DFT results

Task: estimate the r²SCAN result for LaTaO4 (lanthanum orthotantalate) (P-4m2).
Answer: volume of the conventional unit cell 75.17 Å³, number of formula units Z 1 and volume per atom 12.53 Å³

Task: estimate the PBEsol result for Sr3NiSb2O9 (P-3m1).
Answer: volume of the conventional unit cell (15 atoms) 189.7 Å³

Q: What does PET-MAD-S 1.6 (machine-learned potential) give for Mg2Pb3S3Se2 (R-3m)?
A: The volume of the conventional unit cell (hexagonal axes, 30 atoms) is 723.7 Å³.

Task: estimate the LDA result for Ba3SeO6 (R-3).
Answer: volume of the conventional unit cell (hexagonal axes, 30 atoms) 453.8 Å³

Q: What does PBEsol give for WMn2Ga (P4/mmm)?
A: The volume of the conventional unit cell is 50.03 Å³, the number of formula units Z is 1 and the volume per atom is 12.51 Å³.

Q: What does PET-OMat-S (machine-learned potential) give for Ti3AsN (P63/mmc)?
A: The volume of the conventional unit cell is 138.9 Å³, the number of atoms in the cell is 10 and the volume per atom is 13.89 Å³.

Q: What does r²SCAN give for K2ZnO2 (Ibam)?
A: The volume of the conventional unit cell is 333.8 Å³ and the number of atoms in the cell is 20.

Q: What does r²SCAN+U+rVV10 give for CuCoO(AsO4) (P-1)?
A: The volume of the conventional unit cell (32 atoms) is 344.6 Å³ and the volume per atom is 10.77 Å³.

Q: What does r²SCAN give for ZnInP (R-3m)?
A: The volume of the conventional unit cell (hexagonal axes) is 376.9 Å³ and the number of formula units Z is 6.

Task: estimate the PBEsol result for Ga4BiAs3 (P-43m).
Answer: volume of the conventional unit cell (Z = 1) 198.1 Å³ and volume per atom 24.76 Å³

Task: estimate the PET-MAD-S 1.6 (machine-learned potential) result for Nb4Pd8TlInGa2 (Fmmm).
Answer: volume of the conventional unit cell (Z = 4) 1047 Å³ and volume per atom 16.35 Å³

Q: What does rigid-ion Morse (force field) give for SnGeSi4O12 (C2)?
A: The volume of the conventional unit cell is 509.3 Å³, the number of formula units Z is 2 and the volume per atom is 14.15 Å³.